First-principles data

With DFT-PBEsol, we obtain for SrCaSn$_3$O$_8$ (space group No. 8) a transverse speed of sound in a polycrystal of 2.901 km/s and an elastic Debye temperature of 398.0 K. With PET-OMat-S (machine-learned potential), we obtain for V$_4$Se$_3$S (space group No. 6) a transverse speed of sound in a polycrystal of 2.959 km/s and an elastic Debye temperature of 391.3 K. With DFT-r2SCAN, we obtain for CaAg6Si2 (space group P4/mmm) (remark: doubtful) a transverse speed of sound in a polycrystal of 2.095 km/s and an elastic Debye temperature of 265.5 K. With DFT-PBEsol, we obtain for In$_2$Ga$_2$N$_3$As (space group No. 8) a transverse speed of sound in a polycrystal of 2.636 km/s and an elastic Debye temperature of 349.6 K. With DFT-PBEsol, we obtain for Ca2In4S5O3 (space group Cm) a transverse speed of sound in a polycrystal of 2.578 km/s and an elastic Debye temperature of 321.4 K. Calculations on K$_4$PdPtS$_4$ (space group No. 8) with revPBE0 yield a transverse speed of sound in a polycrystal of 1.937 km/s and an elastic Debye temperature of 218.3 K. With DFT-PBEsol, we obtain for KGaGeSeS$_3$ (space group No. 1) a transverse speed of sound in a polycrystal of 1.712 km/s and an elastic Debye temperature of 189.6 K. Calculations on MgCdHgTe$_3$ (space group No. 20) with SG4 yield a transverse speed of sound in a polycrystal of 1.462 km/s and an elastic Debye temperature of 151.2 K. Calculations on Sr2Pb3GeSb3As (space group Cm) with DFT-PBEsol yield a transverse speed of sound in a polycrystal of 1.786 km/s and an elastic Debye temperature of 188.2 K. With DFT-PBEsol, we obtain for Rb$_2$SrCd$_2$S$_4$ (space group No. 12) a transverse speed of sound in a polycrystal of 1.890 km/s and an elastic Debye temperature of 206.5 K. With PET-OMAD-S (machine-learned potential), we obtain for Ti$_4$Ir$_3$PtGe$_4$ (space group No. 215) a transverse speed of sound in a polycrystal of 1.737 km/s and an elastic Debye temperature of 227.4 K.